First-principles data

Compound & Symmetry & Method & Result \\
\hline
Ta4Ru2N3 & C2/m & MACE-MPA-0 (machine-learned potential) & conventional cell volume 228.6 Å³; number of formula units Z 2 \\
NiAs-type NiTe & - & PBE & unit-cell volume 73.86 Å³; number of formula units Z 2 \\
cubic intermetallic RePtBe$_4$ & F$\bar{4}$3m & r2SCAN & cell volume 240.0 Å³; number of atoms in the cell 24 \\
Sr2SnZr3O9 & P4/mmm & r2SCAN & volume of the conventional unit cell (15 atoms) 214.4 Å³; volume per atom 14.30 Å³ \\
tetragonal cadmium telluride (CdTe) & P4$_2$/mnm & HSE06 & conventional cell volume 297.9 Å³; number of formula units Z 4 \\
monoclinic RbHf$_2$SbS$_6$ & C2/m & r2SCAN & unit-cell volume 600.0 Å³; number of atoms in the cell 20 \\
zinc-blende SiGe & F-43m & PBEsol & unit cell volume 171.8 Å³; number of formula units Z 4 \\
TiWCoCu & Pmmm & r2SCAN & conventional cell volume 52.63 Å³; number of atoms in the cell 4 \\
trigonal magnesium hafnium zirconium silicide (Mg$_2$HfZrSi$_2$) & P$\bar{3}$m1 & PBEsol & unit-cell volume (6 atoms) 106.2 Å³ \\
Nb2MoSe4S2 & R3m & r2SCAN+rVV10 & cell volume (hexagonal axes, 27 atoms) 563.2 Å³ \\
CrVO4-type InVO$_4$ & - & r2SCAN+rVV10 & cell volume (24 atoms) 320.1 Å³ \\
orthorhombic Ca$_4$PdPtAu$_2$P$_4$ & Imm2 & r2SCAN-L & cell volume V 491.0 Å³; number of atoms in the cell 24 \\